We ran HSE06 on the (100) facet of InPtMg (I4mm, #107) (12.1 Å slab) and found that its workfunction is 4.0 eV.

When the (201) surface of PdAsSe (P213) is calculated with PBEsol, the workfunction is 5.0 eV.

We ran r2SCAN on the (10-11) surface of Ba2CaPt7B2 (R-3m) (ending in Ca over Pt) and found that its workfunction is 2.8 eV.

When the (011) facet of MgCaB$_{14}$ (Imma, #74) (outermost layer CaB$_{2}$, subsurface 2 B) is calculated with r2SCAN, the workfunction is 3.8 eV.

When the (013) facet of Zr$_{6}$C$_{2}$O (Pnnm, #58) is calculated with r2SCAN, the workfunction is 3.2 eV.

When the (110) facet of Ga$_{2}$Rh$_{3}$V (P4/mmm, #123) (6.0 Å slab) is calculated with r2SCAN, the workfunction is 4.6 eV.

When the (100) facet of Zn$_{4}$YCa (Immm, #71) (6.6 Å slab) is calculated with EV93, the workfunction is 2.9 eV.

When the (2$\bar{1}$$\bar{1}$1) facet of Ti$_{6}$ON$_{2}$ (P$\bar{3}$1m, #162) is calculated with r2SCAN, the workfunction is 4.0 eV.

We ran r2SCAN on the (001) facet of VHfGe (P4/nmm, #129) (7.2 Å slab) and found that its workfunction is 3.1 eV.

We ran SCAN+rVV10 on the (0001) surface of Mg6IrPd2 (P-3m1) (8.5 Å film) and found that its workfunction is 3.2 eV.

We ran PBEsol on the (100) facet of Mn$_{4}$HfP$_{2}$ (P4$_{2}$/mnm, #136) (10.1 Å slab) (remark: doubtful) and found that its workfunction is 4.4 eV.

When the (001) facet of SnZnCu$_{2}$Te$_{3}$Se (Cm, #8) (outermost layer half a layer of Cu, subsurface TeSe) is calculated with r2SCAN+rVV10, the workfunction is 4.8 eV.